Nb5RuSiGe in No. 25, 1 + 1 superlattice by r2SCAN → mean distance from Si to its 12 nearest neighbours 2.819 Å